crystal & symmetry & theory & result \\
\hline
monoclinic Cu2InAlO4 & P2/m & DFT (PBEsol) & cell volume (8 atoms) 94.00 Å³ \\
cubic LiCu4Sb & F-43m & DFT (r2SCAN) & unit cell volume (Z = 4) 334.3 Å³ \\
rhombohedral Hg2Pb5S4Se3 & R3m & HISS & volume of the unit cell (hexagonal axes, 42 atoms) 1108 Å³ \\
LaWN3 & R3c & DFT (r2SCAN) & unit cell volume (hexagonal axes) 388.8 Å³; number of formula units Z 6; volume per atom 12.96 Å³ \\
orthorhombic Au4CuAl & Cmmm & DFT (PBEsol) & conventional cell volume 187.4 Å³; number of atoms in the cell 12 \\
orthorhombic Sc2YN3 & Immm & DFT-LDA & cell volume 143.8 Å³; number of atoms in the cell 12 \\
monoclinic SrP2 & P21/c & DFT (r2SCAN) & cell volume V 441.4 Å³; number of formula units Z 6 \\
trigonal InGa3P4 & P3m1 & DFT (r2SCAN) & volume of the conventional unit cell (8 atoms) 172.0 Å³ \\
zinc-blende ZnTe & - & DFT (PBE) & unit cell volume 234.1 Å³; number of formula units Z 4 \\
RbPbNpCl6 & P-31c & r2SCAN+rVV10 & unit cell volume 625.0 Å³; number of formula units Z 2 \\
monoclinic SnSeO5 & C2/c & LAK & volume of the conventional unit cell 402.4 Å³; number of atoms in the cell 28 \\
hexagonal TiWAl & P-6m2 & MACE-MPA-0 (machine-learned potential) & unit cell volume 47.31 Å³; number of atoms in the cell 3 \\
monoclinic FePt3Ni3 & Cm & SevenNet-0 (machine-learned potential) & unit cell volume (14 atoms) 182.0 Å³; volume per atom 13.00 Å³ \\
CsCl-type cesium bromide & Pm-3m & PBEsol+D3(BJ) & cell volume (2 atoms) 71.73 Å³; volume per atom 35.87 Å³ \\
tetragonal Ni2Al3 & I4/mmm & N12 & unit cell volume (Z = 2) 121.7 Å³ \\
orthorhombic RbHg2ScTe4 & I222 & MACE-MPA-0 (machine-learned potential) & conventional cell volume 686.5 Å³; number of formula units Z 2 \\
tetragonal Ti2NiIrCu2Al2 & P-4m2 & DFT (r2SCAN) & conventional cell volume (8 atoms) 107.4 Å³ \\
Cr3Si-type triniobium aluminide & - & PET-MAD-S 1.6 (machine-learned potential) & volume of the conventional unit cell (8 atoms) 140.1 Å³; volume per atom 17.52 Å³ \\
Kr & Fm-3m & HSE06+D3 & cell volume (4 atoms) 218.2 Å³; volume per atom 54.55 Å³ \\
tetragonal HgZn4Te4S & I-4 & DFT (r2SCAN) & unit cell volume (20 atoms) 552.8 Å³ \\
Ta8Al & I4/mmm & DFT (r2SCAN) & cell volume 321.0 Å³; number of atoms in the cell 18 \\
rhombohedral CsRb2Na3As2 & R-3m & SevenNet-l3i5 (machine-learned potential) & volume of the unit cell (hexagonal axes, 24 atoms) 950.3 Å³ \\
hexagonal HfAgIn & P63/mmc & DFT (r2SCAN) & unit cell volume 120.2 Å³; number of formula units Z 2; volume per atom 20.04 Å³ \\
orthorhombic YMg2Co2 & Cmcm & DFT (r2SCAN) & unit-cell volume 386.6 Å³; number of formula units Z 4; volume per atom 19.33 Å³ \\
TiFeAs & P-62m & MS1 & unit cell volume 119.0 Å³; number of atoms in the cell 9 \\
monoclinic P2Te2O9 & Cc & hybrid DFT (HSE06) & unit cell volume (52 atoms) 696.8 Å³ \\
ScCoF5 & Cmcm & PBE+U & volume of the conventional unit cell 408.2 Å³; number of formula units Z 4 \\
orthorhombic SrHg2Al2 & Fmmm & AM05 & unit cell volume (20 atoms) 460.6 Å³ \\
rhombohedral InGa5NP4As & R3 & GFN1-xTB (tight binding) & unit cell volume (hexagonal axes) 768.9 Å³; number of formula units Z 3; volume per atom 21.36 Å³ \\
tetragonal Hf8Ru3Pd & P4/mmm & hybrid DFT (HSE06) & unit cell volume (12 atoms) 225.3 Å³; volume per atom 18.78 Å³ \\
orthorhombic KNiCrF6 & Imma & r2SCAN+U & conventional cell volume (Z = 4) 529.2 Å³ \\
LaHfTaO6 & Pna21 & DFT (r2SCAN) & conventional cell volume 482.0 Å³; number of atoms in the cell 36 \\